[SevenNet-l3i5 (machine-learned potential)] Sc2S3 (space group Fddd), biaxially strained by +2.4% in the (001) plane, cell otherwise fixed: energy relative to the unstrained cell = 9.198 meV/atom, mean in-plane stress, positive in tension = 2.703 GPa